Computed values

With optB88-vdW, we obtain for hexagonal AlInMo$_4$C$_2$ in P$\bar{6}$m2 a unit-cell volume of 112.7 Å³ and a number of formula units Z of 1.
Calculations on tetragonal ordered Mg$_2$Si$_{0.5}$Ge$_{0.5}$ in P4/mmm with PET-MAD-S 1.6 (machine-learned potential) yield a unit cell volume of 127.8 Å³ and a number of atoms in the cell of 6.
Calculations on LiAlF4 in P2/c with r²SCAN yield a unit cell volume (Z = 2) of 116.0 Å³.
With optB88-vdW, we obtain for trigonal PtSiCSn in P3m1 a unit-cell volume of 135.3 Å³ and a number of atoms in the cell of 8.
Calculations on tetragonal InNi$_2$La$_2$ in P4/mbm with r²SCAN yield a unit cell volume of 225.4 Å³ and a number of formula units Z of 2.
Calculations on cubic rubidium trifluorocadmate with SCAN yield a cell volume V of 85.15 Å³ and a number of atoms in the cell of 5.
With BEEF-vdW, we obtain for Ca3Au3PSb2 in P-62m a unit cell volume (Z = 1) of 215.5 Å³ and a volume per atom of 23.94 Å³.
With SCAN+rVV10, we obtain for tetragonal In$_6$P$_5$As in P$\bar{4}$m2 a volume of the unit cell (Z = 1) of 309.7 Å³.
With r²SCAN, we obtain for orthorhombic PtSiGe in Pmn2$_1$ a conventional cell volume of 101.0 Å³, a number of formula units Z of 2 and a volume per atom of 16.83 Å³.
Calculations on Cd2HfO4 in C2/m with r²SCAN yield a volume of the unit cell (14 atoms) of 189.6 Å³.
Calculations on tetragonal CuAgYSi$_2$ in I$\bar{4}$m2 with DFT-LDA yield a unit cell volume of 161.8 Å³, a number of formula units Z of 2 and a volume per atom of 16.18 Å³.
Calculations on triclinic NbSe$_2$IBr in P$\bar{1}$ with rVV10 yield a cell volume of 285.6 Å³ and a number of formula units Z of 2.
With PET-OMat-S (machine-learned potential), we obtain for trigonal Al$_6$CoRu$_3$ in P3m1 a cell volume V (10 atoms) of 151.9 Å³.
With r²SCAN, we obtain for tetragonal CdCs$_2$O$_2$ in I4/mmm a unit cell volume of 283.3 Å³ and a number of formula units Z of 2.
With r²SCAN, we obtain for monoclinic MoNaO$_3$F in P2$_1$/m a volume of the unit cell (12 atoms) of 161.4 Å³.
Calculations on InSbSSe2 in P3m1 with HSE06+D3(BJ) yield a unit cell volume (5 atoms) of 120.2 Å³.
With r²SCAN+rVV10, we obtain for rhombohedral SrK$_4$Cl$_6$ in R$\bar{3}$c a unit-cell volume (hexagonal axes, Z = 6) of 1985 Å³.
With GGA-PBEsol, we obtain for trigonal Ti$_2$HfCN$_2$ in P3m1 a volume of the unit cell of 61.57 Å³ and a number of formula units Z of 1.
With CHGNet 0.3.0 (machine-learned potential), we obtain for triclinic Bi$_4$Rh$_3$CoP$_4$ in P1 a cell volume (Z = 1) of 239.2 Å³ and a volume per atom of 19.93 Å³.
Calculations on ZrNbCN in P4/mmm with r²SCAN yield a volume of the conventional unit cell (Z = 1) of 46.77 Å³.
With B3LYP, we obtain for monoclinic Tl$_2$TeI$_6$ in P2$_1$/c (remark: it relaxed far from the starting structure) a cell volume V of 907.2 Å³ and a number of formula units Z of 2.
Calculations on tetragonal CrV$_7$ in I4/mmm with PET-OMat-S (machine-learned potential) yield a cell volume V of 210.7 Å³ and a number of formula units Z of 2.
With r²SCAN+rVV10, we obtain for orthorhombic TiSr$_2$SiO$_6$ in P2$_1$2$_1$2$_1$ a cell volume V (40 atoms) of 535.2 Å³.
Calculations on monoclinic Al$_2$Ni$_2$MgO$_7$ in C2/c with PBE+U yield a unit-cell volume (Z = 4) of 578.9 Å³.